DFT results

We ran r²SCAN on monoclinic MgTeO4 [P2_1/c] and found that its phonon entropy at 50 K is 3.0 J/(mol K), its phonon entropy at 100 K is 16.8 J/(mol K), its phonon entropy at 200 K is 55.2 J/(mol K), its phonon entropy at 298 K is 93.0 J/(mol K), its phonon entropy at 600 K is 178.8 J/(mol K) and its phonon entropy at 1000 K is 250.8 J/(mol K).